Calculated properties

Ba2AgO2Br [R-3m, no. 166] | r2SCAN+SOC | spin splitting of the valence band 0.00 meV | α (VB spin splitting) 0.00 eV Å | conduction-band spin splitting Δ_c 0.00 meV | k-linear conduction-band spin-splitting coefficient 0.00 eV Å
Ir3Te4Se2 [C2/m, no. 12] | r2SCAN | spectral width of the indefinite-permittivity range 0.12 eV | average interband contribution to Im(ε) in the 800–2500 nm range 13
zirconium molybdenum boride Zr9Mo4B [P6_3/mmc, no. 194] | r2SCAN | optical absorption per unit volume of a small spherical particle in water between 400 and 700 nm 11 μm²/μm³ | optical absorption per unit volume of a small spherical particle in water between 700 and 1350 nm 3.8 μm²/μm³
Sr2TiO(PO4)2 [Cc, no. 9], lithium atom occupying a strontium lattice site, 4a site (0, 0.38, 0.5), most favorable growth conditions for the defect | r2SCAN with HSE06 band edges (remark: further charges may be stable) | E_f(q = 0, E_F = E_VBM) 2.04 eV | E_f(q = -1, E_F = E_VBM) 3.41 eV
NH4BePO4 [Pna21] | r2SCAN | maximum effective transverse piezoelectric stress constant of a clamped thin film 0.34 C/m² | maximum energy harvesting figure of merit 2.1 GPa
potassium actinium oxide KAcO2 [R-3m, no. 166] | r2SCAN | m*_DOS (electrons) 0.40 mₑ | effective conduction band density of states (300 K) 6.3e+18 cm^-3 | E_CB2 − E_CB1 2.55 eV | m_h* 2.1 mₑ | valence band DOS mass 5.8 mₑ | effective valence band density of states (300 K) 3.5e+20 cm^-3
K2SI3Br3 [Fmm2, no. 42] | HSE06 | computed E_gap 1.5 eV
magnesium nickel oxide Mg7NiO8 [P4/mmm, no. 123], (001) slab, terminated by Mg2O2 over MgNiO2, from the bulk band edges | r2SCAN+U | surface electron affinity χ 1.0 eV
beta-SnB4O7, hole carriers | HSE06+SOC | Seebeck coefficient α for a doping density of 1e+18/cm³ at 600 K 663 μV/K | Seebeck coefficient α for a doping density of 1e+19/cm³ at 600 K 466 μV/K | Seebeck coefficient α for a doping density of 1e+20/cm³ at 600 K 274 μV/K | Seebeck coefficient α for a doping density of 1e+21/cm³ at 600 K 123 μV/K
calcium fluoride CaF2 [Fm-3m, no. 225], missing calcium atom neighboring hydrogen in an interstitial position | r2SCAN (remark: the host may rearrange around v_Ca–H_i(+1)) | (0/+1) donor level above the valence band 0.10 eV
Sr3SiAs4 [Pnma, no. 62] | r2SCAN+rVV10 | formation energy -1.0 eV per atom
sodium thorium phosphide Na2ThP2 [P-3m1, no. 164], under uniaxial strain of +1.5% in the [0001] direction | r2SCAN+SOC | mean atomic volume 25 Å³/atom
cobalt magnesium aluminum silicide Co6Mg3Al2Si [Immm, no. 71], at 3 GPa | HSE06 | DOS near E_F (about ±0.4 eV) 0.203 states/eV per atom
Sc4SiCBi [Cmcm] | r2SCAN | bare intraband plasma frequency ħω_p 2.22 eV | smallest principal Drude plasma energy ħω_p 2.14 eV | lowest plasmon frequency 15.16 eV | total solar absorptance of an opaque surface 56 % | visible light transmittance of a 10 nm film 29 % | spectral width of the indefinite-permittivity range 0.00 eV
Li3LaSm2Se6 [C2/m] | r2SCAN | minimum Li–Se interatomic distance 2.81 Å | minimum Sm–Se interatomic distance 2.92 Å | minimum La–Se interatomic distance 2.99 Å
GaRuSbO6 [P4_2nm, no. 102] | HSE06 | computed smallest direct band-gap energy E_g,dir 2.44 eV